First-principles data

Task: estimate the r2SCAN+rVV10 result for Cs3Ca2At2Cl5 [I4/mmm, #139].
Answer: in-plane (ab) hole effective mass 1.4 m₀